Simulation summary

[r2SCAN] HfNiRh2 (space group P4/mmm): interband ε2 at 3 eV = 26, interband ε2 at 5 eV = 9.3
[r2SCAN] orthorhombic VMo₂ (space group Cmcm, no. 63): interband ε2 at 0.5 eV = 86, interband ε2 at 0.75 eV = 56, interband ε2 at 1 eV = 45, interband ε2 at 1.25 eV = 42, interband ε2 at 1.5 eV = 34, interband ε2 at 2 eV = 28
[r2SCAN] orthorhombic SrCaZnGa (space group Amm2, no. 38): interband ε2 at 0.5 eV = 43, interband ε2 at 0.75 eV = 37, interband ε2 at 1 eV = 28, interband ε2 at 1.25 eV = 27, interband ε2 at 1.5 eV = 20, interband ε2 at 2 eV = 8.8
[r2SCAN] orthorhombic Y₂ScMg (space group Imm2, no. 44): interband ε2 at 3 eV = 8.8, interband ε2 at 5 eV = 4.5
[r2SCAN] hexagonal Mg₃Ni₂PdIn₃ (space group P-62m, no. 189): interband ε2 at 0.5 eV = 65, interband ε2 at 0.75 eV = 67, interband ε2 at 1 eV = 44, interband ε2 at 1.25 eV = 32, interband ε2 at 1.5 eV = 19, interband ε2 at 2 eV = 17
[r2SCAN] cubic Zr₆ZnGa (space group Pm-3, no. 200): interband ε2 at 0.5 eV = 118, interband ε2 at 0.75 eV = 93, interband ε2 at 1 eV = 55, interband ε2 at 1.25 eV = 52, interband ε2 at 1.5 eV = 34, interband ε2 at 2 eV = 25
[r2SCAN] CaCu2In (space group Pnma): interband ε2 at 3 eV = 7.9, interband ε2 at 5 eV = 4.9
[r2SCAN] cubic NpIr₂ (space group Fd-3m, no. 227): interband ε2 at 3 eV = 18, interband ε2 at 5 eV = 9.8